| Compound | Space group | Case | experiment | Method | Result |
|---|---|---|---|---|---|
| NpLaLi$_2$O$_2$Te$_2$ | P4mm, No. 99 | - | - | r2SCAN | hole effective mass m$_h$* in the (001) plane 18 m0; hole mass parallel to the c-axis 29 m0 |
| SnCoMn$_2$Ti$_2$ | P$\bar{3}$m1, No. 164 | - | - | r2SCAN | magnetization M 0.85 Bohr magnetons per atom |
| Al$_3$NiMg | P2$_1$/m, No. 11 | - | - | r2SCAN | imaginary part of the interband dielectric function at 3 eV 16; imaginary part of the interband dielectric function at 5 eV 5.0 |
| Al(NO$_3$)(SeO$_4$)·7H$_2$O | P$\bar{1}$, No. 2 | - | - | r2SCAN+rVV10 | hole effective mass at 4° from the b axis 34 m0 |
| Y2SnF8 | C2/m | holes | - | HSE06 + SOC | Seebeck coefficient S at T = 300 K and doping concentration 1e+18 cm⁻³ 658 uV/K; Seebeck coefficient S at T = 300 K and doping concentration 1e+19 cm⁻³ 460 uV/K; Seebeck coefficient S at T = 300 K and doping concentration 1e+20 cm⁻³ 262 uV/K; Seebeck coefficient S at T = 300 K and doping concentration 1e+21 cm⁻³ 79 uV/K |
| Nb$_2$O$_5$ | C2, No. 5 | - | Nb2O5 (amorphous): thermal conductivity = 1.1 W/(m K) (film, 298 K, after heating to 500 C, picosecond thermoreflectance), thermal conductivity = 1 W/(m K) (film, 298 K, before heating, picosecond thermoreflectance) | HSE06 | a-axis lattice thermal conductivity at 300 K (BTE, HSE06) 3.36 W/m·K; BTE-calculated LTC along the b axis at 300 K using HSE06 4.30 W/m·K; κ$_L$ along c at 300 K (HSE06, phonon BTE) 1.79 W/m·K; Λ at κ$_{cum}$/κ$_L$ = 0.5 (HSE06 phonon BTE, 300 K) 8.0 nm; mean lattice contribution to the thermal conductivity at 300 K with all elements monoisotopic (Boltzmann equation, HSE06) 3.43 W/m·K; relative contribution of four-phonon processes to the scattering of heat-carrying modes at 300 K, from the Boltzmann transport equation with HSE06 23.9 % |
| Ga$_2$Ca$_3$N$_4$ | C2/m, No. 12 | - | - | r2SCAN | r2SCAN E$_g$ w/o SOC 1.45 eV |
| GaCuTiGe | P4/nmm, No. 129 | - | - | r2SCAN | avg. Im ε$_{inter}$ for λ from 800 to 2500 nm 31 |